formula & space group & functional & unit-cell volume (56 atoms) [Å³] & volume per atom [Å³] \\
\hline
Sr$_{3}$Bi$_{4}$ & No. 43 & DFT (PBEsol) & 1980 & 35.36 \\